Calculations on Al2NP (P3m1) with PET-OMat-S (machine-learned potential) yield a unit cell volume (4 atoms) of 60.98 Å³.

Calculations on ordered Ge0.5Si0.5O2 (C2) with DFT-PBEsol yield a cell volume of 374.4 Å³ and a number of atoms in the cell of 24.

With PET-OMat-S (machine-learned potential), we obtain for Pb3STe2 (I4/mmm) a unit cell volume of 393.4 Å³ and a number of atoms in the cell of 12.

With DFT-PBEsol, we obtain for VTaGeSi3 (P4mm) a cell volume V (Z = 1) of 83.51 Å³.

With DFT-HSE06, we obtain for Gd3LuMgSi3O13 (P63) a cell volume V of 502.3 Å³ and a number of formula units Z of 2.

With MEAM (force field), we obtain for CoV (P63/mmc) a cell volume V of 146.3 Å³, a number of formula units Z of 6 and a volume per atom of 12.19 Å³.

Calculations on La2Cu4Zn2GaSn (C222) with DFT-r2SCAN yield a unit cell volume (20 atoms) of 380.2 Å³.

Calculations on PbGeSi4N8 (R3m) with PET-OMAD-S (machine-learned potential) yield a volume of the unit cell (hexagonal axes) of 406.9 Å³ and a number of formula units Z of 3.

Calculations on MoSTe (Pmmn) with rVV10 yield a volume of the conventional unit cell of 274.5 Å³ and a number of formula units Z of 4.

With r²SCAN+U, we obtain for Cr2UO6 (P-31m) a unit cell volume of 100.3 Å³ and a number of formula units Z of 1.

With DFT-r2SCAN, we obtain for Pd3Ga2 (I4/mmm) a unit-cell volume of 145.6 Å³ and a number of formula units Z of 2.

With PBE+D3(BJ), we obtain for HfPtS2Se2 (P3m1) a cell volume (12 atoms) of 260.1 Å³.

Calculations on V5S8 (C2/m) with DFT-r2SCAN yield a cell volume V (Z = 2) of 451.9 Å³.

Calculations on Sn8Ge7Si (P3m1) with DFT-r2SCAN yield a unit cell volume of 458.9 Å³, a number of formula units Z of 1 and a volume per atom of 28.68 Å³.

With DFT-r2SCAN, we obtain for In3Al3N5As (P3m1) a unit cell volume of 177.6 Å³, a number of atoms in the cell of 12 and a volume per atom of 14.80 Å³.

With r²SCAN-L, we obtain for BaCa2PAs (P4mm) a unit-cell volume of 178.8 Å³ and a number of formula units Z of 1.

Calculations on PbZrO3 (Cm) with MS0 yield a conventional cell volume (20 atoms) of 292.9 Å³.

Calculations on Al2SnS4 (I4) with r²SCAN+rVV10 yield a conventional cell volume (14 atoms) of 319.9 Å³.

With r²SCAN+rVV10, we obtain for Tl3La2ScSe6 (C2/m) a unit cell volume of 711.4 Å³ and a number of atoms in the cell of 24.

With HSE12, we obtain for Heusler ZrPd2Al (Fm-3m) a unit cell volume of 263.8 Å³, a number of formula units Z of 4 and a volume per atom of 16.49 Å³.

With DFT-PBEsol, we obtain for CdSnTeO6 (P312) a cell volume V (9 atoms) of 116.3 Å³.

Calculations on sulvanite Cu3VS4 (P-43m) with DFT-r2SCAN yield a unit cell volume (Z = 1) of 155.3 Å³.

Calculations on MgAl2TeS6 (C2/c) with DFT-r2SCAN yield a unit cell volume of 864.0 Å³ and a number of formula units Z of 4.

With PBE+D3(BJ), we obtain for diamond-cubic Ge a unit cell volume (8 atoms) of 186.1 Å³.

Calculations on fluorite-type LaH2 (Fm-3m) with DFT-r2SCAN yield a cell volume V (Z = 4) of 181.2 Å³ and a volume per atom of 15.10 Å³.

Calculations on Lu3Bi5O12 (P212121) with r²SCAN+U yield a volume of the unit cell (Z = 4) of 1265 Å³ and a volume per atom of 15.81 Å³.

With rev-vdW-DF2, we obtain for 1T-CrTe2 a unit cell volume (3 atoms) of 75.54 Å³.

With DFT-PBEsol, we obtain for Hf4Mo (Fmmm) a conventional cell volume (20 atoms) of 399.8 Å³.

With DFT (LDA), we obtain for Ta2O5 (Pbam) a volume of the conventional unit cell (14 atoms) of 233.3 Å³.

With DFT-r2SCAN, we obtain for Ta3MoNi2 (Fmm2) a cell volume of 361.4 Å³ and a number of atoms in the cell of 24.

Calculations on MgCoS2 (I-42d) with DFT-r2SCAN yield a unit cell volume of 327.2 Å³ and a number of atoms in the cell of 16.

With r²SCAN+rVV10, we obtain for K2H2Po (C2/c) a unit cell volume of 570.4 Å³ and a number of formula units Z of 4.